Computed values

hybrid DFT (HSE06) gives a Va_O center in Ge1 O6 Ta2 (space group Cc, monoclinic) (position 4a, x/a = 0.42, y/b = 0.42, z/c = 0.08) an ε(+/2+) − Ev of 2.29 eV, an Ec − ε(+/2+) of 1.01 eV, an ε(0/+) − Ev of 2.33 eV and an Ec − ε(0/+) of 0.97 eV.
r2SCAN with HSE06 band edges predicts that a Nb_Ti center in normal spinel dimagnesium titanate has an ε(-/0) − Ev of 5.74 eV.
r2SCAN+rVV10 with HSE06 band edges predicts that a Sn_Bi center in Bi1 In3 S4 (space group Cc, monoclinic) has an ε(+/3+) − Ev of 0.48 eV, an Ec − ε(+/3+) of 0.72 eV, an ε(-/+) − Ev of 1.06 eV and an Ec − ε(-/+) of 0.14 eV.
hybrid DFT (HSE06) gives Mg vacancy in Mg2GeO4 (space group Pnma) (site 4a at 0 0 0) an ε(2-/-) − Ev of 1.78 eV and an Ec − ε(2-/-) of 3.69 eV.